formula	theory	volume of the unit cell [Å³]	number of formula units Z
zinc-blende GaAs	GFN1-xTB (tight binding)	192.8	4